crystal, space group, method, result
Ni1 Pd2 Zn1, "Pmm2, orthorhombic", SevenNet-0 (machine-learned potential), cell volume 56.04 Å³; number of atoms in the cell 4
Cd1 Cl1 Sb1 Se2, "C2/m, monoclinic", DFT (PBEsol), cell volume (20 atoms) 514.4 Å³
Hf1 N4 Si2, "I-42d, tetragonal", DFT (PBE), cell volume 294.9 Å³; number of formula units Z 4; volume per atom 10.53 Å³
zinc-blende ZnO, -, DFT (PBEsol), cell volume (Z = 4) 94.74 Å³
Ba2 Ir2 S5, "P2₁/m, monoclinic", r2SCAN meta-GGA, cell volume (Z = 4) 864.7 Å³; volume per atom 24.02 Å³
KCu3S2, C2/m, optB88-vdW, cell volume (24 atoms) 433.2 Å³
Mo1 O6 W1, "P2₁/c, monoclinic", DFT (PBEsol), cell volume 212.2 Å³; number of formula units Z 2
Ag1 Ca1, "P4/mmm, tetragonal", PET-OMAD-S (machine-learned potential), cell volume 48.30 Å³; number of formula units Z 1; volume per atom 24.15 Å³
Fe1 Mn1 Ni4 Pt2, "I4/mmm, tetragonal", PET-OMat-S (machine-learned potential), cell volume (16 atoms) 200.3 Å³
B2 O5 Sr1 Zn1, "C2, monoclinic", r2SCAN+D4, cell volume 210.1 Å³; number of formula units Z 2; volume per atom 11.67 Å³
Cs2 Pb2 S1 Te2, "C2/m, monoclinic", HSE06 hybrid DFT, cell volume 634.3 Å³; number of atoms in the cell 14
thorianite (ThO₂), -, revTPSS, cell volume 175.2 Å³; number of formula units Z 4